PBEsol+DMFT at 600 K with a fixed double counting run on CoMnScSi2 (space group P4/nmm, no. 129), double counting: fixed, bands: pbesol, kelvin: 600 finished: magnetic-ion character at the poorer band edge in DMFT, set to 0 if gapless or if a wide band determines the gap = 0.00 %
PBEsol+DMFT at 600 K with a fixed double counting run on Ge2Rh3Zr (space group P21/m, no. 11), double counting: fixed, bands: pbesol, kelvin: 600 finished: magnetic-ion character at the poorer band edge in DMFT, set to 0 if gapless or if a wide band determines the gap = 0.00 %
r2SCAN+DMFT at 600 K with a fixed double counting run on Co3GaMn2 (space group P63/mmc, no. 194), double counting: fixed, bands: r2scan, kelvin: 600 finished: magnetic-ion character at the poorer band edge in DMFT, set to 0 if gapless or if a wide band determines the gap = 0.00 %, average long-lived magnetic moment of the Mn atoms from DMFT = 3.58 Bohr magnetons
r2SCAN+DMFT at 600 K with a fixed double counting run on orthorhombic dimolybdenum carbide finished: magnetic-ion character at the poorer band edge in DMFT, set to 0 if gapless or if a wide band determines the gap = 0.00 %
r2SCAN+DMFT at 600 K with a fixed double counting run on Fe4LuSi2 (space group Pnnm, no. 58), double counting: fixed, bands: r2scan, kelvin: 600 finished: magnetic-ion character at the poorer band edge in DMFT, set to 0 if gapless or if a wide band determines the gap = 0.00 %
r2SCAN+DMFT at 300 K with a fixed double counting run on Fe3B2 (space group P4/mbm), double counting: fixed, bands: r2scan, kelvin: 300 finished: magnetic-ion character at the poorer band edge in DMFT, set to 0 if gapless or if a wide band determines the gap = 0.00 %
r2SCAN+DMFT at 600 K with a fixed double counting run on Fe2Rh (space group Cmmm, no. 65) finished: magnetic-ion character at the poorer band edge in DMFT, set to 0 if gapless or if a wide band determines the gap = 0.00 %, average long-lived magnetic moment of the Fe atoms from DMFT = 2.41 Bohr magnetons
PBEsol+DMFT at 600 K with a fixed double counting run on CoSiV (space group Pnma, no. 62) finished: magnetic-ion character at the poorer band edge in DMFT, set to 0 if gapless or if a wide band determines the gap = 0.00 %
PBEsol+DMFT at 600 K with a fixed double counting run on C5MoTi4 (space group P63/mmc, no. 194), double counting: fixed, bands: pbesol, kelvin: 600 finished: magnetic-ion character at the poorer band edge in DMFT, set to 0 if gapless or if a wide band determines the gap = 0.00 %
PBEsol+DMFT at 600 K run on Li2Mn4N3 (space group P21/c) finished: magnetic-ion character at the poorer band edge in DMFT, set to 0 if gapless or if a wide band determines the gap = 0.00 %, average long-lived magnetic moment of the Mn atoms from DMFT = 4.04 Bohr magnetons
r2SCAN+DMFT at 600 K with a fixed double counting run on Co13Ir2 (space group P-1, no. 2) finished: magnetic-ion character at the poorer band edge in DMFT, set to 0 if gapless or if a wide band determines the gap = 0.00 %
r2SCAN+DMFT at 600 K with a fixed double counting run on CaFe2Si2 (space group I4/mmm, no. 139), double counting: fixed, bands: r2scan, kelvin: 600 finished: magnetic-ion character at the poorer band edge in DMFT, set to 0 if gapless or if a wide band determines the gap = 0.00 %
r2SCAN+DMFT at 600 K with a fixed double counting run on Sc2FeRh (space group Fm-3m), double counting: fixed, bands: r2scan, kelvin: 600 finished: magnetic-ion character at the poorer band edge in DMFT, set to 0 if gapless or if a wide band determines the gap = 0.00 %
PBEsol+DMFT at 600 K with a fixed double counting run on SrFe4C3 (space group P4/mmm), double counting: fixed, bands: pbesol, kelvin: 600 finished: magnetic-ion character at the poorer band edge in DMFT, set to 0 if gapless or if a wide band determines the gap = 0.00 %
PBEsol+DMFT at 600 K run on Fe3O4 (space group Cmcm) finished: magnetic-ion character at the poorer band edge in DMFT, set to 0 if gapless or if a wide band determines the gap = 29 %
PBEsol+DMFT at 600 K with a fixed double counting run on Fe13Ge3 (space group Pm-3m, no. 221) finished: magnetic-ion character at the poorer band edge in DMFT, set to 0 if gapless or if a wide band determines the gap = 0.00 %, average long-lived magnetic moment of the Fe atoms from DMFT = 1.61 Bohr magnetons
r2SCAN+DMFT at 600 K with a fixed double counting run on CGaV3 (space group Cmcm, no. 63) finished: magnetic-ion character at the poorer band edge in DMFT, set to 0 if gapless or if a wide band determines the gap = 0.00 %
r2SCAN+DMFT at 600 K with a fixed double counting run on GaMnPt2 (space group I4/mmm, no. 139), double counting: fixed, kelvin: 600 finished: magnetic-ion character at the poorer band edge in DMFT, set to 0 if gapless or if a wide band determines the gap = 0.00 %
PBEsol+DMFT at 600 K with U = 6.6 eV and a fixed double counting run on NiPd3S (space group R-3c, no. 167), u: 6.6, double counting: fixed, bands: pbesol, kelvin: 600 finished: magnetic-ion character at the poorer band edge in DMFT, set to 0 if gapless or if a wide band determines the gap = 0.00 %
PBEsol+DMFT at 600 K with a fixed double counting run on MnCoAl2 (space group P4/mmm) finished: magnetic-ion character at the poorer band edge in DMFT, set to 0 if gapless or if a wide band determines the gap = 0.00 %
PBEsol+DMFT at 600 K with a fixed double counting run on CMn4N (space group P-6m2, no. 187), double counting: fixed, bands: pbesol, kelvin: 600 finished: magnetic-ion character at the poorer band edge in DMFT, set to 0 if gapless or if a wide band determines the gap = 0.00 %, average long-lived magnetic moment of the Mn atoms from DMFT = 2.49 Bohr magnetons
r2SCAN+DMFT at 600 K with a fixed double counting run on FeMn3Si4 (space group R3, no. 146), double counting: fixed, bands: r2scan, kelvin: 600 finished: magnetic-ion character at the poorer band edge in DMFT, set to 0 if gapless or if a wide band determines the gap = 0.00 %
r2SCAN+DMFT at 600 K with U = 4 eV and a fixed double counting run on AuCu2Ni2Pd3 (space group P-4m2, no. 115), u: 4.0, double counting: fixed, bands: r2scan, kelvin: 600 finished: magnetic-ion character at the poorer band edge in DMFT, set to 0 if gapless or if a wide band determines the gap = 0.00 %
r2SCAN+DMFT at 600 K with U = 5.3 eV, no U on the anions and a fixed double counting run on MnO4Ti11 (space group P63/mmc, no. 194), u: 5.3, double counting: fixed, bands: r2scan, kelvin: 600 finished: magnetic-ion character at the poorer band edge in DMFT, set to 0 if gapless or if a wide band determines the gap = 0.00 %